First-principles data

Formula	Space group	System	Theory	Result
NiCu<sub>6</sub>	C2/m	+1.5% uniaxial strain along [010]	MEAM (force field)	average volume per atom 11.7 Å^3/atom
NaFeAs	P4/nmm	-	r2SCAN	E<sub>hull</sub> 0.0 meV per atom; cohesive energy (E<sub>coh</sub>) 3.28 eV/atom; density 4.51 g/cm³
Mg2Ir5InB2	P4/mbm	-	r2SCAN	colour parameter L* 74; a* (CIELAB colour) -2; b* coordinate in CIELAB colour space 1; chroma in the CIE L*a*b* colour space 2
Ag<sub>2</sub>AsPSe<sub>4</sub>	P1	-	r2SCAN and r2SCAN+rVV10	electronic part of the relative permittivity (ε<sub>el</sub>) 8.11; ionic permittivity 1.64; refractive index (RI) 2.85; birefringence 0.419; reflectance in the transparent region below the gap 0.231; α<sub>e</sub> 34.4 Å³ per formula unit
HfSnTe₄	Cmc2₁	-	derived from AMSET without the carriers' screening of phonons (r2SCAN's bands fitted to HSE06's, with spin-orbit coupling), and from the phonons' Boltzmann equation (r2SCAN+rVV10)	dimensionless figure of merit at 600 K, optimized over hole concentration, with the phonon thermal conductivity scaled from 300 K 0.405
Tl5Nb2Cl12	C2/m	-	r2SCAN+rVV10	mean Bader charge on thallium atoms 0.73 e; mean Bader charge on niobium atoms 1.97 e; mean Bader charge on chlorine atoms -0.63 e
RbCu<sub>2</sub>(SO<sub>4</sub>)<sub>2</sub>(OH)·H<sub>2</sub>O	Cm	-	r2SCAN+U	minimum H–O interatomic distance 0.97 Å; minimum S–O interatomic distance 1.45 Å; minimum Cu–O interatomic distance 1.96 Å; minimum Rb–O interatomic distance 2.85 Å
MgCd<sub>2</sub>ZnSO<sub>3</sub>	Pm	-0.8% uniaxial strain along [010]	PBEsol	min. optical phonon freq. at Γ (imag. as negative) 59.32 cm^-1